| compound | space group | system | functional | remark | result |
|---|---|---|---|---|---|
| ZnNiSnF6 | P312 | - | r2SCAN+U shifted to the HSE06 gap | - | lowest photon energy with direct absorption coefficient α<sub>dir</sub> ≥ 1 μm⁻¹ 4.84 eV; calculated excess of the optical onset over the energy gap 0.06 eV; lowest photon energy with direct absorption coefficient α<sub>dir</sub> ≥ 10 μm⁻¹ 5.15 eV; direct absorption coefficient at 589 nm 0.00 per μm; photovoltaic efficiency limit of a 0.5 μm film from direct optical transitions 0.0 % |
| Er-Cd compound ErCd<sub>3</sub> | Cmcm | - | r2SCAN meta-GGA | - | K<sub>0</sub> 65 GPa |
| barium gold indium selenide (BaAu<sub>2</sub>InSe<sub>4</sub>) | I222 | - | r2SCAN+rVV10 | - | Re(ε) at 633 nm 7.7; imaginary relative permittivity (2nk) at 633 nm 2.0 |
| Br<sub>2</sub>CaClCs | Cmmm | - | MACE-MPA-0+D3(BJ) (machine-learned potential) | - | volume 34.7 Å^3/atom |
| lead titanium oxide (Pb<sub>2</sub>TiO<sub>4</sub>) | P4<sub>2</sub>/mbc | - | r2SCAN+rVV10 | - | net spin moment 0.00 μB/atom |
| Mo<sub>3</sub>Se<sub>6</sub>TaTe<sub>2</sub> | P-6m2 | Mo-site In (site 2 of 2), 11.1% In doping | r2SCAN meta-GGA | - | DOS near E<sub>F</sub> (about ±0.4 eV) 0.411 states/eV per atom |
| Mg(OH)F | Pnma | at 300 K | r2SCAN meta-GGA | - | frequency below which phonons contribute 50% of κ<sub>L</sub> 115 1/cm; frequency below which phonons contribute 90% of κ<sub>L</sub> 266 1/cm |
| Mg2TiO4 | P4122 | N on O's site, site 8d at 0.26 0.48 0.98 | r2SCAN with HSE06 band edges | further charges may be stable | zero-phonon line (ZPL) for electron capture at q = 0 3.17 eV; structural relaxation energy after a defect of charge 0 captures an electron 1.41 eV; average phonon energy ⟨ħω⟩ for electron trapping at a defect of charge 0 68 meV; lower bound on the Huang–Rhys factor S for electron capture in charge state 0 20.9; photoluminescence peak energy for radiative recombination of a conduction-band electron with the defect in charge state 0 1.75 eV |
| HoCo3B2 | P6/mmm, hexagonal | - | r2SCAN meta-GGA | - | reflectance (λ = 450 nm) 48 %; reflectance (λ = 550 nm) 52 %; reflectance (λ = 633 nm) 56 %; reflectance (λ = 650 nm) 56 % |
| sodium scandium tin chloride (NaScSn<sub>2</sub>Cl<sub>8</sub>) | P2/m | - | r2SCAN+rVV10 | - | energy separation between the two highest valence bands 0.20 eV |
| nickel beryllium silicide (Ni<sub>4</sub>Be<sub>5</sub>Si<sub>2</sub>) | P-3m1 | - | r2SCAN meta-GGA | - | bulk resistivity at room temperature 8.7 μΩ·cm |
| Mg-Zr-Pd compound MgZrPd<sub>6</sub> | P4/mmm | - | r2SCAN meta-GGA | - | interband ε<sub>2</sub> averaged over 800–2500 nm 17 |
| LaPoBr | Pnma | - | r2SCAN+rVV10 | - | average net Bader charge per La atom 1.79 e; average net Bader charge per Po atom -1.04 e; average net Bader charge per Br atom -0.75 e |
| calcium palladium antimonide (CaPdSb<sub>2</sub>) | Cmcm | - | r2SCAN+rVV10 | - | 4d-projected electron count per Pd site in the occupied bands 9.4; occupied Pd 4d band center relative to the Fermi level -3.57 eV; 5s-projected electron count per Sb site in the occupied bands 1.7; occupied Sb 5s band center relative to the Fermi level -9.64 eV; 5p-projected electron count per Sb site in the occupied bands 3.8; occupied Sb 5p band center relative to the Fermi level -3.35 eV |
| Ca-Zn-Bi compound Ca<sub>2</sub>ZnBi<sub>2</sub> | Ibam | - | r2SCAN+rVV10 | - | 3d-projected electron count per Zn site in the occupied bands 10; occupied Zn 3d band center relative to the Fermi level -7.84 eV; 6s-projected electron count per Bi site in the occupied bands 1.8; occupied Bi 6s band center relative to the Fermi level -10.93 eV; 6p-projected electron count per Bi site in the occupied bands 4.8; occupied Bi 6p band center relative to the Fermi level -2.13 eV |
| Sc6IrIn5 | Immm | - | r2SCAN meta-GGA | - | interband ε<sub>2</sub> averaged over 800–2500 nm 33 |